Computed values

- Al6Ti12C5N in P-31m, #162: PET-OMat-S (machine-learned potential) cell volume V 333.0 Å³, number of formula units Z 1, volume per atom 13.87 Å³
- Sc3TaN4 in P63/mmc: r²SCAN cell volume V 175.8 Å³, number of formula units Z 2
- Au6PdHg in I4/mmm, #139: MS0 cell volume V (Z = 2) 270.1 Å³
- Co2CaSe4 in Fd-3m, #227: r²SCAN cell volume V 1206 Å³, number of formula units Z 8
- Rh2Ir3 in I4/mmm, #139: PBEsol cell volume V (Z = 2) 138.4 Å³, volume per atom 13.84 Å³
- PtNi3Al4 in Cmmm: PBEsol cell volume V (16 atoms) 198.4 Å³
- SrCa3La2Sb2O12 in P1: r²SCAN cell volume V (20 atoms) 277.8 Å³, volume per atom 13.89 Å³
- Cu5La3 in Cmcm, #63: r²SCAN cell volume V (Z = 4) 697.0 Å³, volume per atom 21.78 Å³
- CdMgGe2P4 in I-4, #82: r²SCAN cell volume V (16 atoms) 355.8 Å³
- Na2Rb2STe in P4mm, #99: PBEsol+D3(BJ) cell volume V 178.2 Å³, number of atoms in the cell 6, volume per atom 29.70 Å³
- BiCdAs in P3m1, #156: r2SCAN+SOC cell volume V (Z = 1) 79.78 Å³
- rock salt calcium telluride in Fm-3m, #225: PET-MAD-S 1.6 (machine-learned potential) cell volume V 260.4 Å³, number of atoms in the cell 8